According to r2SCAN with HSE06 band edges, the interface between crystalline V3TaN4 and a-HfO2, with 4.5 interfacial O atoms per nm² (remark: a learned potential made the glass; doubtful) has a barrier height ΦBp of 2.889 eV.

According to r2SCAN with hybrid band edges, amorphous Zn0.9Mg0.1O1 on GaN (remark: a learned potential made the glass) has a hole tunneling barrier of 0.358 eV.

According to r2SCAN with HSE06 band edges, the interface between AgSr and a-Al2O3 (remark: a learned potential made the glass; doubtful) has a barrier height ΦBp of 5.052 eV.

At the r2SCAN with HSE06 band edges level, the interface between crystalline TaTiN2 and a-ZrO2, with 7 interfacial O atoms per nm² (remark: a learned potential made the glass; doubtful) shows a barrier height ΦBp of 3.094 eV.

At the r2SCAN+rVV10 with HSE06 band edges level, monolayer PbI2 on Re(10-10) (remark: this method failed a lab check: a barrier's change between two contacts, against spectra) shows a barrier height ΦBp of 2.746 eV.

According to r2SCAN with HSE06 band edges, the interface between CaIn and a-Al2O3 (remark: a learned potential made the glass; doubtful) has a barrier height ΦBp of 5.03 eV.

At the r2SCAN with HSE06 band edges level, largely disordered HfPb on amorphous ZrO2 with 2 O/nm² between them (remark: a learned potential made the glass; doubtful) shows a barrier height ΦBp of 4.223 eV.

According to r2SCAN with HSE06 band edges, the interface between Al3Sr and a-HfSiO4 (remark: a learned potential made the glass; doubtful) has a barrier height ΦBp of 5.025 eV.